Ba2Ca5AgW8O32 in P1 | r²SCAN+U+rVV10 (remark: the magnetic order is undecided) | total magnetic moment 1.00 μB/formula unit
tetragonal Co4FeMnP2 in P4/nmm, tetragonal | r2SCAN meta-GGA | total magnetic moment 13.00 μB/formula unit